Calculated properties

crystal & method & decomposition energy per F$_{2}$ released [eV per molecule] & first-step weight loss due to F$_{2}$ release [%] \\
\hline
alpha-manganese tetrafluoride & r2SCAN+U & 2.15 & 14.5 \\